Computed values

At the DFT-r2SCAN level, TaMnRu6 (space group P4/mmm) (remark: doubtful; another spin order may be lower) shows a total magnetic moment per formula unit of 0.60 μB.
According to DFT-r2SCAN, Li4InO2 (space group Immm) has a total magnetic moment per formula unit of 0.00 μB.
According to DFT-r2SCAN, NdScO3 (space group Pnma) (remark: 4f moments left out) has a total magnetic moment per formula unit of 0.00 μB.
According to DFT-r2SCAN, HgCdPCl2 (space group C2/m) has a total magnetic moment per formula unit of 0.00 μB.
According to DFT-r2SCAN, Ti5ZnB3N2 (space group Cmcm) has a total magnetic moment per formula unit of 0.00 μB.
According to DFT-PBEsol, CrRuP (space group P-62m) has a total magnetic moment per formula unit of 0.00 μB.
According to DFT-r2SCAN, Nd3Te4 (space group I-43d) (remark: 4f moments left out) has a total magnetic moment per formula unit of 0.00 μB.
At the DFT-r2SCAN level, ScMn6AlGe5 (space group P-6m2) shows a total magnetic moment per formula unit of 0.00 μB.